crystal & symmetry & method & remark & result \\
\hline
SmTl & No. 123 & r²SCAN & 4f levels left out & total DOS at the Fermi energy 0.58 per eV per atom; γ$_{band}$ 2.72 mJ/(mol K²); ρ 10.48 g/cm3; M$_{tot}$ (excl. 4f) 0.00 μB per formula unit; DOS at E$_{F}$ with SOC 0.56 per eV per atom \\
amorphous W67N33 & - & r²SCAN & a learned potential made the glass & D(E$_{F}$) 0.45 per eV per atom; Sommerfeld parameter γ without mass enhancement 1.3 ×10⁻⁴ k_B/K per atom \\
amorphous Ni$_{0.61}$Au$_{0.22}$B$_{0.17}$ & - & r²SCAN & a learned potential made the glass; the alloy has partly unmixed & D(E$_{F}$) 0.68 per eV per atom; Sommerfeld parameter γ without mass enhancement 1.9 ×10⁻⁴ k_B/K per atom \\
amorphous Hf60Cu40 & - & r²SCAN & a learned potential made the glass & D(E$_{F}$) 0.79 per eV per atom; Sommerfeld parameter γ without mass enhancement 2.3 ×10⁻⁴ k_B/K per atom \\